First-principles data

Compound & Functional & Unit-cell volume [Å³] & Number of atoms in the cell & Volume per atom [Å³] \\
\hline
wurtzite ZnTe & DFT (r2SCAN) & 114.3 & 4 & 28.59 \\